With r²SCAN+rVV10, we obtain for CuNiIn₂ in No. 123 an average DOS within approximately ±0.2 eV of the Fermi level of 0.250 states/eV per atom and a ⟨vF⟩ of 10.06 10⁵ m/s. Calculations on a (110) slab of In₂PdLa₂ in No. 12 (11.2 Å film) with HSE06 yield an average DOS within approximately ±0.2 eV of the Fermi level of 0.601 states/eV per atom. Calculations on GaIn₃N₂Sb₂ in No. 6 with r²SCAN yield an average DOS within approximately ±0.2 eV of the Fermi level of 0.214 states/eV per atom. Calculations on In4GaN4Sb in R3m (on the lattice of In4AlN4Sb) with rev-vdW-DF2 yield an average DOS within approximately ±0.2 eV of the Fermi level of 0.142 states/eV per atom. With PBEsol, we obtain for MoTiCN in No. 164 an average DOS within approximately ±0.2 eV of the Fermi level of 0.542 states/eV per atom, a GH of 209.7 GPa, a Young's modulus (Voigt–Reuss–Hill average) of 516.0 GPa, a C11 of 570.1 GPa, a C12 of 180.2 GPa and a C13 of 159.4 GPa. Calculations on Rh₃Pt in No. 25 with PBEsol yield an average DOS within approximately ±0.2 eV of the Fermi level of 1.822 states/eV per atom, a ⟨vF⟩ of 3.111 10⁵ m/s, a polarization-averaged intraband plasma energy of 7.408 eV and an orientationally averaged ρλ figure of merit of 3.921 10⁻¹⁶ Ω m². With mBEEF, we obtain for a (010) slab of AgW₅ in No. 65 (13.9 Å film) an average DOS within approximately ±0.2 eV of the Fermi level of 0.962 states/eV per atom. Calculations on the (010) surface of NiAgSe3 in C2/m (17.3 Å film) with LDA yield an average DOS within approximately ±0.2 eV of the Fermi level of 0.611 states/eV per atom. With PBEsol, we obtain for Pt₅ScAs in No. 123 an average DOS within approximately ±0.2 eV of the Fermi level of 0.210 states/eV per atom, a GH of 81.98 GPa, a Young's modulus (Voigt–Reuss–Hill average) of 218.3 GPa, a C11 of 308.8 GPa, a C12 of 176.0 GPa and a C13 of 167.9 GPa. With HSE06, we obtain for Ag₃LaSi in No. 8 (on the lattice of LaAg3Ga) an average DOS within approximately ±0.2 eV of the Fermi level of 0.345 states/eV per atom. With PBEsol, we obtain for AlBa₂P₂ in No. 36 (on the lattice of Ba2InP2) (remark: doubtful) an average DOS within approximately ±0.2 eV of the Fermi level of 0.344 states/eV per atom. Calculations on SnTa₄C₂As in No. 187 (+2.4% biaxial strain in the (0001) plane, other dimensions held) with r²SCAN+SOC yield an average DOS within approximately ±0.2 eV of the Fermi level of 0.350 states/eV per atom. With PBEsol, we obtain for Ti3Zn2Si in P4/mmm an average DOS within approximately ±0.2 eV of the Fermi level of 0.912 states/eV per atom, a polarization-averaged intraband plasma energy of 4.310 eV, an ab-plane unscreened plasma frequency of 4.965 eV, a free-carrier plasma energy in the c direction of 2.538 eV, an orientationally averaged ρλ figure of merit of 9.800 10⁻¹⁶ Ω m² and a basal-plane resistivity scaling figure of merit (ρ0λ) of 7.320 10⁻¹⁶ Ω m². Calculations on a (100) slab of CoZr₃Ge₂ in No. 62 (10.6 Å film) with HSE06 yield an average DOS within approximately ±0.2 eV of the Fermi level of 0.473 states/eV per atom. Calculations on PdMo in No. 51 (+4.5% biaxial strain in the (100) plane) with r²SCAN yield an average DOS within approximately ±0.2 eV of the Fermi level of 0.812 states/eV per atom, a ⟨vF⟩ of 3.598 10⁵ m/s, a strain energy per atom of 73.46 meV per atom and a mean in-plane stress σ∥ (positive = tensile) of 15.36 GPa. Calculations on Ba2N2Br in C2/c with BEEF-vdW yield an average DOS within approximately ±0.2 eV of the Fermi level of 0.506 states/eV per atom. With HSE03, we obtain for SrMgIn2Zn2 in P-3m1 (on the lattice of SrMgAg2Zn2) an average DOS within approximately ±0.2 eV of the Fermi level of 0.315 states/eV per atom. Calculations on Cu3Au-type Ir₃Nb (+3% uniaxial strain along [110]) with r²SCAN+D3(BJ)-ATM yield an average DOS within approximately ±0.2 eV of the Fermi level of 0.362 states/eV per atom, a ⟨vF⟩ of 6.409 10⁵ m/s, a strain energy per atom of 21.62 meV per atom and a uniaxial tensile stress (negative in compression) of 14.95 GPa. With r²SCAN, we obtain for Al₂Hf₅N₃ in No. 166 (-0.5% uniaxial strain along [11-20]) an average DOS within approximately ±0.2 eV of the Fermi level of 0.316 states/eV per atom, a strain energy per atom of 0.382 meV per atom and a uniaxial tensile stress (negative in compression) of -1.597 GPa. With PBEsol, we obtain for Fe7Ni in Cmmm an average DOS within approximately ±0.2 eV of the Fermi level of 1.010 states/eV per atom, a spin polarisation in the vicinity of the Fermi level of 19.49 % and a largest atomic spin magnetic moment of 2.343 μB. Calculations on RuO2 in P42/mnm (+1% biaxial strain in the (110) plane) with LDA (VWN) yield an average DOS within approximately ±0.2 eV of the Fermi level of 0.604 states/eV per atom. With PBEsol, we obtain for Fe₂CrCSn in No. 123 (+1.5% uniaxial strain along [001]) an average DOS within approximately ±0.2 eV of the Fermi level of 0.934 states/eV per atom, a spin polarisation in the vicinity of the Fermi level of -13.13 %, a largest atomic spin magnetic moment of 1.091 μB, a strain energy per atom of 3.209 meV per atom and a uniaxial tensile stress (negative in compression) of 5.952 GPa. Calculations on the (10-10) surface of Sc3RhIn3Sn2 in P-62m (19.0 Å film) with r²SCAN yield an average DOS within approximately ±0.2 eV of the Fermi level of 0.376 states/eV per atom. Calculations on Ni₅Pt in No. 189 with r²SCAN yield an average DOS within approximately ±0.2 eV of the Fermi level of 1.465 states/eV per atom, a spin polarisation in the vicinity of the Fermi level of -81.06 % and a largest atomic spin magnetic moment of 0.793 μB.